Computed values

Task: estimate the DFT-r2SCAN result for CuPd3NiBa5 in P6_3mc, no. 186.
Answer: E_f -0.3 eV/atom

Task: estimate the DFT-r2SCAN result for Ir2YGe2 in I4/mmm, no. 139.
Answer: E_f -0.8 eV/atom

Task: estimate the DFT-r2SCAN result for Nb2GaC MAX phase in P63/mmc.
Answer: E_f -0.6 eV/atom

Q: What does DFT-r2SCAN give for CdP4 in P2_1/c, no. 14?
A: The E_f is -0.1 eV/atom.

Task: estimate the SevenNet-l3i5 (machine-learned potential) result for CaCAs2 in R-3m, no. 166 (remark: doubtful: it relaxed to a cell whose proportions differ from the given one's by over 8%).
Answer: E_f 0.1 eV/atom

Q: What does r²SCAN+D4 give for LiBi3O6 in R-3?
A: The E_f is -1.3 eV/atom.

Task: estimate the DFT-r2SCAN result for MgHgSeTe in R3m (remark: doubtful: it includes the strain energy of another functional's geometry).
Answer: E_f -0.7 eV/atom

Q: What does DFT-PBE give for TiPdF6 in R-3, no. 148?
A: The E_f is -2.5 eV/atom.

Q: What does DFT-r2SCAN give for ZrTc2 in P63/mmc?
A: The E_f is -0.4 eV/atom.

Q: What does rev-vdW-DF2 give for HfClF3 in Cmcm, no. 63?
A: The E_f is -3.3 eV/atom.

Q: What does DFT-HSE06 give for RbMgP in P4/nmm?
A: The E_f is -0.7 eV/atom.

Task: estimate the DFT-r2SCAN result for Tl2IrS2Cl in P21/m.
Answer: E_f -0.6 eV/atom